crystal & space group & functional & result \\
\hline
(CH$_3$NH$_3$)$_2$AgRuCl$_6$ & P$\bar{1}$ & r2SCAN+rVV10 shifted to the HSE06 gap & long-wavelength refractive index 1.85; electronic contribution to the dielectric constant 3.41; index of refraction at 589 nm 1.94; long-wavelength Δn 0.095; Δn at 589 nm 0.112; lowest photon energy with direct absorption coefficient α$_{dir}$ ≥ 1 μm⁻¹ 2.17 eV \\
Al3Sn(BO3)4 & R32 & r2SCAN shifted to the HSE06 gap & long-wavelength refractive index 2.20; electronic contribution to the dielectric constant 4.84; index of refraction at 589 nm 1.64; long-wavelength Δn 0.057; Δn at 589 nm 0.140; lowest photon energy with direct absorption coefficient α$_{dir}$ ≥ 1 μm⁻¹ 1.08 eV \\
InAt & Cmcm & r2SCAN+rVV10 shifted to the HSE06 gap & long-wavelength refractive index 3.33; electronic contribution to the dielectric constant 11.1; index of refraction at 589 nm 4.50; long-wavelength Δn 0.249; Δn at 589 nm 0.512; lowest photon energy with direct absorption coefficient α$_{dir}$ ≥ 1 μm⁻¹ 1.15 eV \\
AlTlF$_4$ & P4/mmm & r2SCAN shifted to the HSE06 gap & long-wavelength refractive index 1.67; electronic contribution to the dielectric constant 2.79; index of refraction at 589 nm 1.70; long-wavelength Δn 0.058; Δn at 589 nm 0.067; Abbe no. 36 \\
MgCaF$_4$ & Cmc2$_1$ & r2SCAN shifted to the HSE06 gap & long-wavelength refractive index 1.42; electronic contribution to the dielectric constant 2.02; index of refraction at 589 nm 1.43; long-wavelength Δn 0.019; Δn at 589 nm 0.019; Abbe no. 110 \\
Np$_3$CsO$_9$ & P6/mmm & r2SCAN shifted to the HSE06 gap & long-wavelength refractive index 2.20; electronic contribution to the dielectric constant 4.82; index of refraction at 589 nm 2.34; long-wavelength Δn 0.074; Δn at 589 nm 0.148; lowest photon energy with direct absorption coefficient α$_{dir}$ ≥ 1 μm⁻¹ 2.46 eV \\
UTb$_2$K$_2$S$_6$ & C2/m & r2SCAN+rVV10 shifted to the HSE06 gap & long-wavelength refractive index 2.06; electronic contribution to the dielectric constant 4.26; index of refraction at 589 nm 2.14; long-wavelength Δn 0.158; Δn at 589 nm 0.188; Abbe no. 19 \\
Sc$_3$SBr$_7$ & P3m1 & r2SCAN+rVV10 shifted to the HSE06 gap & long-wavelength refractive index 2.07; electronic contribution to the dielectric constant 4.30; index of refraction at 589 nm 2.16; long-wavelength Δn 0.088; Δn at 589 nm 0.108; Abbe no. 17 \\
BiSeBr & P6$_3$mc & r2SCAN shifted to the HSE06 gap with spin–orbit coupling & long-wavelength refractive index 3.13; electronic contribution to the dielectric constant 9.78; index of refraction at 589 nm 3.60; long-wavelength Δn 0.375; Δn at 589 nm 0.513; lowest photon energy with direct absorption coefficient α$_{dir}$ ≥ 1 μm⁻¹ 1.04 eV \\
CrAgCsCl$_6$ & C2 & r2SCAN+U+rVV10 shifted to the HSE06 gap & long-wavelength refractive index 1.91; electronic contribution to the dielectric constant 3.64; index of refraction at 589 nm 2.17; long-wavelength Δn 0.298; Δn at 589 nm 0.786; lowest photon energy with direct absorption coefficient α$_{dir}$ ≥ 1 μm⁻¹ 1.61 eV \\
BeAgCsF$_4$ & P2$_1$/m & r2SCAN shifted to the HSE06 gap & long-wavelength refractive index 1.53; electronic contribution to the dielectric constant 2.33; index of refraction at 589 nm 1.54; long-wavelength Δn 0.010; Δn at 589 nm 0.012; Abbe no. 71 \\
Mg(ClO4)2·2H2O & C2/m & r2SCAN+rVV10 shifted to the HSE06 gap & long-wavelength refractive index 1.56; electronic contribution to the dielectric constant 2.43; index of refraction at 589 nm 1.57; long-wavelength Δn 0.019; Δn at 589 nm 0.019; Abbe no. 80 \\